- cubic Fe2NiGa in F-43m: r2SCAN meta-GGA unit cell volume (Z = 4) 187.4 Å³, volume per atom 11.71 Å³
- cubic Cr3Zn2N in P4132: r2SCAN meta-GGA volume of the conventional unit cell 289.0 Å³, number of atoms in the cell 24
- ZrHf2Se4Te2 in P3m1: optB88-vdW cell volume V 249.6 Å³, number of formula units Z 1
- orthorhombic nickel monosilicide in Pnma: DFT (PBE) volume of the conventional unit cell 97.77 Å³, number of atoms in the cell 8